First-principles data

Q: What does r2SCAN give for InGa2Al2P5 (Cm)?
A: The static dielectric constant is 10.9.

Task: estimate the r2SCAN+U, with HSE06's ε∞ result for TiV2O6 (Pmn2_1).
Answer: static dielectric constant 48.7

Q: What does r2SCAN+U+rVV10 and HSE06 give for WF5 (C2/c)?
A: The static dielectric constant is 5.5.

Q: What does r2SCAN and r2SCAN+rVV10 give for C18H16N14O2Zn (P-1)?
A: The static dielectric constant is 4.2.

Q: What does r2SCAN+U and HSE06 give for Bi2MnInO6 (P1)?
A: The static dielectric constant is 36.3.

Q: What does PBEsol give for Ga2AlAs3 (C222) (remark: doubtful)?
A: The static dielectric constant is 14.2.

Task: estimate the r2SCAN, with HSE06's ε∞ result for Mn2GaPaO6 (R3).
Answer: static dielectric constant 19.0

Q: What does PBEsol give for ScGa2AlN4 (Pmm2)?
A: The static dielectric constant is 11.0.

Task: estimate the r2SCAN and r2SCAN+rVV10 result for Sr4SbNTe (Cmcm).
Answer: static dielectric constant 18.9

Task: estimate the r2SCAN result for Mg2Cd3S5 (R3m) (at p = 1 GPa).
Answer: static dielectric constant 7.6

Q: What does PBEsol give for NaHgTe (C2/m) (remark: doubtful)?
A: The static dielectric constant is 15.1.

Task: estimate the r2SCAN result for GeSiO4 (I41md) (+1.5% biaxial strain in the (001) plane).
Answer: static dielectric constant 14.7